First-principles data

Tl3NbSe4 (I-43m) by r²SCAN and r²SCAN+rVV10 -> static ε_r 18.5
HgZrF6 (R-3) by PBEsol -> static ε_r 7.9